Simulation summary

CHCl3 [Pnma]; r²SCAN+rVV10; nearest neighbours (C–H): 1.09 Å; nearest neighbours (C–Cl): 1.77 Å